DFT results

SrAu2SiSe4 [C2221] by DD-RSH-CAM with spin-orbit coupling -> theoretical VBM–CBM gap 1.56 eV
monoclinic V3FePt6 [No. 11] by r²SCAN -> net magnetization 0.028 T, degree of spin polarisation at the Fermi energy 20 %
monoclinic MoNbCN [No. 11] by HSE06 -> E_f -0.47 eV per atom
Sn3Ge2S2Se8 [Cm] by r2SCAN+rVV10 -> theoretical VBM–CBM gap 0.51 eV
Lu3ScGe4 [Cm] by r²SCAN -> mean separation ⟨d⟩ between scandium and its 7 closest neighbors 2.925 Å, mean separation ⟨d⟩ between lutetium and its 7 closest neighbors 2.934 Å
tetragonal RaHg2F8 [No. 97] by r²SCAN -> Hg spin moment magnitude (with SOC) 0.33 μ_B, F spin moment magnitude (with SOC) 0.16 μ_B
baddeleyite TiO2, vanadium dopant on a Ti site by r2SCAN with HSE06 band edges -> zero-phonon line energy E_ZPL for capture of a hole by the defect with charge 0 1.98 eV, Franck–Condon shift for hole capture at charge 0 0.53 eV, average vibrational quantum for hole capture by a center of charge 0 77 meV, photoluminescence peak energy for radiative recombination of a valence-band hole with the defect in charge state 0 1.45 eV
tetragonal InGaAs2 (112) [zincblende (110)] on a zinc-blende beryllium telluride (110) substrate by r2SCAN+rVV10 (remark: not checked against measurements) -> VBO (InGaAs2 relative to BeTe) 0.27 eV, CBO (InGaAs2 relative to BeTe) -1.53 eV
Ta4V3Rh [P4/mmm] by r²SCAN -> main component Vzz of the EFG tensor at Ta 3.48 ×10²¹ V/m², (Vxx − Vyy)/Vzz at the Ta site 0.54, magnitude of e²qQ/h at the Ta site 267 MHz, highest ν_NQR(Ta) 55.4 MHz, main component Vzz of the EFG tensor at Rh 2.18 ×10²¹ V/m², (Vxx − Vyy)/Vzz at the Rh site 0.00
ZrTiC [P-62m] by r²SCAN -> cell volume per atom 13.3 Å³/atom
orthorhombic VAl2 [No. 65] by r2SCAN+rVV10 -> cell volume per atom 14.3 Å³/atom
cubic RaCaScBiO6 [No. 216] by r²SCAN -> theoretical lowest direct bandgap 2.478 eV
Ca6Sn2ON [Fm-3m] by r²SCAN -> phonon cutoff energy 50 meV
trigonal EuGa2Si2O8 [No. 147] by r²SCAN -> magnetization M 0.54 μ_B/atom
hexagonal samarium (0001)/cubic titanium nitride (100) stack by r2SCAN+rVV10 -> interface separation energy 2.28 J m⁻², shortest nearest-neighbour distance across the interface 2.47 Å, work function of Sm minus that of TiN 0.60 eV
TiVIr6 [P4/mmm] by r²SCAN -> average atomic basin volume of titanium from Bader analysis 8.3 Å³, average atomic basin volume of vanadium from Bader analysis 8.4 Å³, average atomic basin volume of iridium from Bader analysis 15.9 Å³
orthorhombic Bi3NbO7 (001) [No. 20], outermost layer O, subsurface O and BiNb and, on the other side, outermost layer Bi2O3, subsurface O by r²SCAN -> surface energy averaged over both terminations 0.49 J m⁻², directionally averaged mean tensile surface stress f 0.0 N/m
orthorhombic CrMn2B6 [No. 71] by r²SCAN -> unscreened Drude plasma frequency ħω_p 1.82 eV, smallest eigenvalue of the unscreened plasma frequency tensor 1.50 eV, solar absorptance αs (opaque) 51 %, T_lum (film thickness 10 nm) 20 %, energy width ΔE of the hyperbolic window 0.00 eV, average interband contribution to Im(ε) in the 800–2500 nm range 16
monoclinic MgCdZn2S4 [No. 8] by r²SCAN -> theoretical VBM–CBM gap 2.47 eV
HfMoC [P31m] by PBEsol (remark: without LO-TO splitting) -> highest optical phonon frequency at Γ 657 cm⁻¹
monoclinic Ti2Mo2C3 [No. 12] by PBEsol -> cell volume per atom 11.1 Å³/atom
AgCl3 [R-3m] by r²SCAN -> theoretical lowest direct bandgap 0.884 eV
VO(SO4)·5H2O [Pmn21] by r2SCAN+U+rVV10 -> average atomic basin volume of vanadium from Bader analysis 7.5 Å³, average atomic basin volume of hydrogen from Bader analysis 1.6 Å³, average atomic basin volume of sulfur from Bader analysis 3.6 Å³, average atomic basin volume of oxygen from Bader analysis 16.7 Å³
monoclinic SrBi2O4 [No. 12], F dopant on an O site, site 4i at 0.33 0 0.58 by r2SCAN+rVV10 with HSE06 band edges -> PL band width W(300 K) for hole capture by the -1 state 0.46 eV